DFT results

Calculations on Ta₃SeS₈(101) surface [P2₁/m, No. 11] with r2SCAN+rVV10 yield a specific surface energy of 0.31 J m-2.

With HSE06 hybrid DFT, we obtain for Mg₄ScSe₅(100) surface [I4/mmm, No. 139] (5.8-Å-thick slab) (remark: doubtful: it includes the strain energy of another functional's geometry) a specific surface energy of 0.85 J m-2.